First-principles data

crystal, space group, system, method, remark, result
CaMoAsO6, P312, on the lattice of BaMoAsO6, GGA-PBEsol, -, electronic density of states near the Fermi level (within about 0.2 eV) 0.345 states/eV per atom
TiPdCuIn, #216, -, HSE, -, electronic density of states near the Fermi level (within about 0.2 eV) 0.338 states/eV per atom; mean carrier speed at the Fermi energy 4.410 10⁵ m/s
W3Ta, P4/mmm, -, r²SCAN, -, electronic density of states near the Fermi level (within about 0.2 eV) 0.335 states/eV per atom; mean carrier speed at the Fermi energy 7.918 10⁵ m/s; GH 127.2 GPa; Young's modulus E in the Hill approximation 333.1 GPa; second-order elastic constant C11 454.0 GPa; second-order elastic constant C12 227.7 GPa
MoCr4, I4/m, "(101) surface, 10.6 Å film", DFT-LDA, -, electronic density of states near the Fermi level (within about 0.2 eV) 0.961 states/eV per atom
HfCuSi2, #129, (001)-plane biaxial strain: +1.2%, WC, -, electronic density of states near the Fermi level (within about 0.2 eV) 0.411 states/eV per atom
Ti2TaCu6, #191, -, SG4, -, electronic density of states near the Fermi level (within about 0.2 eV) 0.511 states/eV per atom
Ta5Zr, #65, constrained to the Ta5Nb lattice, rev-vdW-DF2, -, electronic density of states near the Fermi level (within about 0.2 eV) 1.490 states/eV per atom
(001)-oriented Ca5Au2 surface, #15, 7.6 Å thick film, GGA-PBEsol, -, electronic density of states near the Fermi level (within about 0.2 eV) 0.750 states/eV per atom
Cd2HgTe3, I4/mmm, -, r²SCAN, -, electronic density of states near the Fermi level (within about 0.2 eV) 0.446 states/eV per atom
TaPt, Pmma, -, DFT-LDA, "doubtful: the average over energy may be far from the value at the Fermi level itself, and can even change the other way", electronic density of states near the Fermi level (within about 0.2 eV) 0.812 states/eV per atom
(100)-oriented Fe3Pt4Ni2 surface, #12, 15.7 Å thick film, r²SCAN, -, electronic density of states near the Fermi level (within about 0.2 eV) 0.686 states/eV per atom; spin polarisation near the Fermi level -57.07 %
Pd5Zn2Cu, #139, constrained to the Pd5Au2Cu lattice, r2SCAN+SOC, doubtful, electronic density of states near the Fermi level (within about 0.2 eV) 0.684 states/eV per atom
PdAl4Si, R-3m, -, OFR2, -, electronic density of states near the Fermi level (within about 0.2 eV) 0.313 states/eV per atom
TiPdAu, I4mm, -1% biaxial strain in the (110) plane, MS0, -, electronic density of states near the Fermi level (within about 0.2 eV) 0.397 states/eV per atom; mean carrier speed at the Fermi energy 4.456 10⁵ m/s; strain energy Es 4.273 meV atom⁻¹; mean in-plane normal stress in the tension-positive convention -4.340 GPa
RhCo, #164, -, r²SCAN, -, electronic density of states near the Fermi level (within about 0.2 eV) 1.026 states/eV per atom; spin polarisation near the Fermi level -30.19 %; largest single-site spin moment (m_max) 2.086 Bohr magnetons
(110)-oriented ScHfZn2 surface, #123, 6.9 Å thick film, r2SCAN+SOC, -, electronic density of states near the Fermi level (within about 0.2 eV) 1.050 states/eV per atom
TiGeSi, C2/m, on the lattice of MoGeSi, SCAN, -, electronic density of states near the Fermi level (within about 0.2 eV) 0.785 states/eV per atom
ZrTiSe2Te2, Pm, "sheet, 1 layer", DFT-LDA, doubtful, electronic density of states near the Fermi level (within about 0.2 eV) 0.274 states/eV per atom
Hf2MoAg, #123, -, GGA-PBEsol, -, electronic density of states near the Fermi level (within about 0.2 eV) 0.771 states/eV per atom; mean carrier speed at the Fermi energy 4.218 10⁵ m/s; GH 51.45 GPa; Young's modulus E in the Hill approximation 137.7 GPa; second-order elastic constant C11 229.4 GPa; second-order elastic constant C12 118.0 GPa
MnGeTe3, #148, "2D form, 2L", HSE, -, electronic density of states near the Fermi level (within about 0.2 eV) 0.364 states/eV per atom; spin polarisation near the Fermi level 99.94 %; largest single-site spin moment (m_max) 4.467 Bohr magnetons
TaNb6, I4/mmm, "+2.4% biaxial strain in the (001) plane, other dimensions held", GGA-PBEsol, -, electronic density of states near the Fermi level (within about 0.2 eV) 1.589 states/eV per atom; strain energy Es 23.84 meV atom⁻¹; mean in-plane normal stress in the tension-positive convention 8.604 GPa
Pd3Zn2Al2, R-3m, -, HSE, -, electronic density of states near the Fermi level (within about 0.2 eV) 0.200 states/eV per atom
Fe6SiGe2, #189, -, PBEsol+SOC, -, electronic density of states near the Fermi level (within about 0.2 eV) 0.662 states/eV per atom; largest single-site spin moment (m_max) 2.251 Bohr magnetons; largest single-atom μ_orb (magnitude) 0.061 Bohr magnetons
LaZn5P, #123, constrained to the LaPd5P lattice, HISS+SOC, -, electronic density of states near the Fermi level (within about 0.2 eV) 0.366 states/eV per atom